First-principles data

r2SCAN+rVV10 gives CrO(OH) [R3m, No. 160] a unit cell volume (hexagonal axes) of 102.6 Å³ and a number of atoms in the cell of 12.

HSE06 predicts that NbVAu₈ [Cmmm, No. 65] has a unit cell volume of 346.2 Å³ and a number of atoms in the cell of 20.

LDA gives SnSiC₂ [P6̄m2, No. 187] a unit cell volume of 64.69 Å³, a number of formula units Z of 1 and a volume per atom of 16.17 Å³.

r2SCAN+U gives CuGa5O8 [F-43m] a unit cell volume (56 atoms) of 576.8 Å³.

r2SCAN+rVV10 gives KAuPSeS2 [C2/m] a unit cell volume (Z = 4) of 590.2 Å³ and a volume per atom of 24.59 Å³.

PBEsol gives AlBP2 [P-4m2] a unit cell volume of 62.72 Å³ and a number of atoms in the cell of 4.

r2SCAN+rVV10 predicts that Cs₄Te₂Se₃S [Pm, No. 6] has a unit cell volume of 373.5 Å³, a number of formula units Z of 1 and a volume per atom of 37.35 Å³.

r2SCAN+rVV10 gives NiB [Cmcm] a unit cell volume of 62.80 Å³ and a number of atoms in the cell of 8.

BEEF-vdW predicts that SmNi₂Sb₂ [I4/mmm, No. 139] (remark: not the ground state) has a unit cell volume (Z = 2) of 211.4 Å³.

PBEsol predicts that ZrIrCuAl [F-43m] has a unit cell volume of 244.9 Å³ and a number of atoms in the cell of 16.

r2SCAN predicts that GeSiCSn [Cc, No. 9] has a unit cell volume (Z = 4) of 285.6 Å³ and a volume per atom of 17.85 Å³.

PBEsol gives TiCoSi [P-62m] a unit cell volume of 113.6 Å³, a number of atoms in the cell of 9 and a volume per atom of 12.62 Å³.